DFT results

zircon-type ScAsO$_4$ (I4$_1$/amd, No. 141) by r²SCAN => crystallographic density D$_x$ 4.41 g cm⁻³, E$_{compound}$ − E$_{competing}$ phases -113 meV/atom, crystal binding energy relative to isolated atoms 5.48 eV/atom
NaCoCl$_3$ (C2/c, No. 15) by r2SCAN+U+rVV10 => average on-site plus induced spin moment μ$_s$ per Co 3 Bohr magnetons